DFT results

Compound	Symmetry	Theory	Result	observed
Fe9Rh7	Pm-3m	DFT (r2SCAN)	shear modulus 95.9 GPa; elastic modulus (E) 250 GPa; Poisson's ratio (μ) 0.30; theoretical density 9.59 g/cc; K 210 GPa; universal elastic anisotropy (AU) 0.37	-
Y2Ru2Ga	Immm	DFT (r2SCAN)	shear modulus 36.3 GPa; elastic modulus (E) 98.7 GPa; Poisson's ratio (μ) 0.36; theoretical density 7.47 g/cc; K 114 GPa; universal elastic anisotropy (AU) 0.85	-
LiMg2InTe4	Pmn21	r2SCAN+rVV10	shear modulus 12 GPa; elastic modulus (E) 32 GPa	-
Ti5NbMn4	P4/mmm	DFT (r2SCAN)	shear modulus 48 GPa	-
Y3AgAl3Ge2	P-62m	DFT (r2SCAN)	shear modulus 48.7 GPa; elastic modulus (E) 123 GPa; Poisson's ratio (μ) 0.26; theoretical density 5.44 g/cc; K 86.4 GPa; universal elastic anisotropy (AU) 0.76	-
Zn2Pt2SnO8	Pnnm	DFT (r2SCAN)	shear modulus 62 GPa; elastic modulus (E) 167 GPa	-
Sc6RuBi2	P-62m	DFT (r2SCAN)	shear modulus 39.5 GPa; elastic modulus (E) 101 GPa; Poisson's ratio (μ) 0.27; theoretical density 6.28 g/cc; K 74.1 GPa; universal elastic anisotropy (AU) 0.26	-
Rh2(SO4)3	R-3	DFT (r2SCAN)	shear modulus 43.0 GPa; elastic modulus (E) 108 GPa; Poisson's ratio (μ) 0.26; theoretical density 3.88 g/cc; K 74.2 GPa; universal elastic anisotropy (AU) 0.80	density = 3.94 g/cm³
SrLa5P6	C2/m	r2SCAN+rVV10	shear modulus 35.3 GPa; elastic modulus (E) 90.9 GPa; Poisson's ratio (μ) 0.29; theoretical density 4.80 g/cc; K 71.2 GPa; universal elastic anisotropy (AU) 0.82	-
TmPdZn	Pnma	DFT (r2SCAN)	shear modulus 27.3 GPa; elastic modulus (E) 75.3 GPa; Poisson's ratio (μ) 0.38; theoretical density 10.1 g/cc; K 104 GPa; universal elastic anisotropy (AU) 3.6	-
Ca2Ge3O8	C2/m	DFT (r2SCAN)	shear modulus 64 GPa; elastic modulus (E) 168 GPa	-
La2Ir	P-3m1	r2SCAN+rVV10	shear modulus 11.2 GPa; elastic modulus (E) 29.5 GPa; Poisson's ratio (μ) 0.32; theoretical density 7.55 g/cc; K 22.3 GPa; universal elastic anisotropy (AU) 4.0	-
AcCoIrO6	P312	r2SCAN+U	shear modulus 50.8 GPa; elastic modulus (E) 137 GPa; Poisson's ratio (μ) 0.35; theoretical density 7.93 g/cc; K 146 GPa; universal elastic anisotropy (AU) 1.1	-
Y2NiRhGa4	Amm2	DFT (r2SCAN)	shear modulus 44.2 GPa; elastic modulus (E) 116 GPa; Poisson's ratio (μ) 0.31; theoretical density 7.26 g/cc; K 97.0 GPa; universal elastic anisotropy (AU) 1.3	-
ScPt5As	P4/mmm	DFT (r2SCAN)	shear modulus 75.3 GPa; elastic modulus (E) 201 GPa; Poisson's ratio (μ) 0.34; theoretical density 16 g/cc; K 207 GPa; universal elastic anisotropy (AU) 0.22	-
ZrAs2	Pnma	DFT (r2SCAN)	shear modulus 76.1 GPa; elastic modulus (E) 188 GPa; Poisson's ratio (μ) 0.23; theoretical density 6.95 g/cc; K 117 GPa; universal elastic anisotropy (AU) 0.15	-
La2Ni16In	R3m	DFT (r2SCAN)	shear modulus 65.6 GPa; elastic modulus (E) 172 GPa; Poisson's ratio (μ) 0.31; theoretical density 8.85 g/cc; K 152 GPa; universal elastic anisotropy (AU) 0.18	-
Zr3PdO	Cmcm	DFT (r2SCAN)	shear modulus 67.7 GPa; elastic modulus (E) 178 GPa; Poisson's ratio (μ) 0.31; theoretical density 7.73 g/cc; K 160 GPa; universal elastic anisotropy (AU) 0.16	-
RuB3	P-6m2	DFT (r2SCAN)	shear modulus 180 GPa; elastic modulus (E) 449 GPa	-
Zr4Ni2In5	P2/m	DFT (r2SCAN)	shear modulus 56.7 GPa; elastic modulus (E) 143 GPa; Poisson's ratio (μ) 0.26; theoretical density 7.85 g/cc; K 101 GPa; universal elastic anisotropy (AU) 0.38	-
Sc3Ti5N8	R-3m	DFT (r2SCAN)	shear modulus 195 GPa; elastic modulus (E) 469 GPa	-
YMgRh4Al2	P4/mmm	DFT (r2SCAN)	shear modulus 74.3 GPa; elastic modulus (E) 193 GPa; Poisson's ratio (μ) 0.30; theoretical density 7.93 g/cc; K 160 GPa; universal elastic anisotropy (AU) 0.10	-
WFe4Al	F-43m	DFT (r2SCAN)	shear modulus 103 GPa; elastic modulus (E) 258 GPa; Poisson's ratio (μ) 0.25; theoretical density 9.51 g/cc; K 174 GPa; universal elastic anisotropy (AU) 0.20	-
Ta2MnAl3	R-3m	DFT (r2SCAN)	shear modulus 125 GPa; elastic modulus (E) 299 GPa	-